PET-OMat-S+D3(BJ) (machine-learned potential) predicts that NaTaSe2 [P-6m2] has a unit cell volume (4 atoms) of 78.86 Å³.
DFT-r2SCAN gives CuBeAl2GeAs3S2 [C222] a unit cell volume of 792.4 Å³ and a number of formula units Z of 4.
DFT-r2SCAN predicts that MgZnO2 [P-6m2] has a unit cell volume of 44.60 Å³, a number of formula units Z of 1 and a volume per atom of 11.15 Å³.
GFN1-xTB (tight binding) predicts that triclinic Si2GeN4 [P1, triclinic] has a volume of the conventional unit cell of 333.1 Å³ and a number of formula units Z of 4.
optB88-vdW gives triclinic Be10ZnCdO12 [P1, triclinic] (remark: doubtful: the cell isn't fully relaxed) a unit-cell volume (24 atoms) of 194.6 Å³ and a volume per atom of 8.109 Å³.
DFT-PBEsol predicts that SrWO3 [Pm-3m] has a volume of the unit cell of 62.71 Å³ and a number of atoms in the cell of 5.
DFT-PBEsol predicts that cubic antiperovskite Ba3NAs has a unit cell volume of 157.2 Å³, a number of atoms in the cell of 5 and a volume per atom of 31.44 Å³.
DFT-PBEsol predicts that Mo [Im-3m] has a unit cell volume (2 atoms) of 30.68 Å³.
DFT-PBE gives ZrWO5 [Pmm2] a conventional cell volume of 196.3 Å³ and a number of formula units Z of 2.
DFT-PBE predicts that monoclinic Au2InSb [P21/m, monoclinic] has a unit cell volume (Z = 2) of 184.6 Å³.
PET-OMat-S (machine-learned potential) predicts that tetragonal RuCoNiSi6 [I4mm, tetragonal] has a cell volume V of 248.1 Å³ and a number of atoms in the cell of 18.
DFT-HSE06 gives tetragonal Y2Sb [P4/nmm, tetragonal] a cell volume of 168.9 Å³ and a number of formula units Z of 2.
DFT-r2SCAN predicts that CaLaGaSi [Amm2] has a unit cell volume (8 atoms) of 208.1 Å³.
DFT-PBEsol gives monoclinic SrLaPd4As4 [C2/m, monoclinic] a volume of the conventional unit cell (20 atoms) of 384.2 Å³.
DFT-r2SCAN predicts that monoclinic CaSiAs2S6 [P21, monoclinic] has a unit-cell volume of 505.0 Å³, a number of formula units Z of 2 and a volume per atom of 25.25 Å³.
DFT-PBEsol gives monoclinic Ta2Se3 [P21/m, monoclinic] a unit-cell volume (10 atoms) of 193.6 Å³.